Ga2B2AsBi3 in C2 / r2SCAN / density: 7.603 g/cm^3 / avg. NN distance rNN: 2.317 Å / a-axis length: 12.51 Å / unit-cell parameter b: 5.817 Å / unit-cell parameter c: 5.774 Å / angle β between the conventional lattice vectors a and c: 116.2 °
Pd6In2H in Fm-3m / r2SCAN / ε2^inter(3 eV): 9.7 / ε2^inter(5 eV): 4.9